DFT results

- CaAgBi2 [P4/nmm]: r2SCAN+rVV10 crystal density 8.77 g/cm³, E_hull (compound itself excluded from the hull) 43 meV/atom, E_coh 3.05 eV per atom, total DOS at the Fermi energy 0.42 per eV per atom
- Pd2NiSn4 [R-3m]: HSE06 hybrid DFT lowest optical phonon frequency at Γ (imaginary shown as negative) 69.14 cm⁻¹
- Pnma LaGaO3(001) on Fd-3m Si(110): r2SCAN+rVV10 with HSE06 band edges valence band offset ΔEv (positive if lower in the substrate) -4.14 eV, conduction band offset ΔEc (positive if lower in the substrate) 0.25 eV
- FeCo4Pt [Amm2]: DFT (PBEsol) mean atomic volume 11.4 Å^3/atom